Computed values

Nb2MoN3 (P-6m2) by r2SCAN → unit cell volume (12 atoms) 125.5 Å³, volume per atom 10.46 Å³
C1 F1 N1 (Imm2, No. 44) by LDA → unit cell volume 85.80 Å³, number of atoms in the cell 6